DFT results

## Au1 Cs1 Te3 U1 (Cmcm)
DFT (LDA) results
conventional cell volume: 777.9 Å³
number of atoms in the cell: 24

## Ca1 Cu2 Sn2 (C2/m)
r2SCAN-L results
unit cell volume (Z = 2): 213.2 Å³
volume per atom: 21.32 Å³

## Mg2 Pd2 Sc1 (C2/m)
DFT (r2SCAN) results
unit cell volume: 176.1 Å³
number of atoms in the cell: 10

## ZnSnO2 (Pnnm)
DFT (r2SCAN) results
cell volume: 851.0 Å³
number of formula units Z: 12

## Ag4 Al3 Ga1 Se8 (P1)
DFT (PBEsol) results
unit cell volume (16 atoms): 386.4 Å³
volume per atom: 24.15 Å³

## chalcopyrite AgGaSe2 (I-42d)
BEEF-vdW results
volume of the conventional unit cell (Z = 4): 424.5 Å³

## ScTaN2O (P4mm)
DFT (r2SCAN) results
cell volume (Z = 1): 69.83 Å³
volume per atom: 13.97 Å³

## Mg3 S1 Te2 (P3m1)
r2SCAN+rVV10 results
cell volume (6 atoms): 176.6 Å³

## InGaSb2N4 (Pm)
DFT (LDA) results
conventional cell volume: 128.5 Å³
number of formula units Z: 1
volume per atom: 16.06 Å³

## Cu2 Li1 S4 Sb1 (Pc)
PET-OMAD-S (machine-learned potential) results
cell volume: 313.7 Å³
number of atoms in the cell: 16

## Ag1 Mg1 Sn2 Sr1 (I-4m2)
DFT (PBEsol) results
conventional cell volume (10 atoms): 257.4 Å³

## Al1 Cl6 Lu1 (C2)
rVV10 results
unit-cell volume (16 atoms): 406.7 Å³
volume per atom: 25.42 Å³